Simulation summary

When MgCd2S2Se (Imm2) (at 2 GPa) is calculated with DFT (PBEsol), the lowest optical phonon frequency at Γ (imaginary shown as negative) is 44.94 cm-1.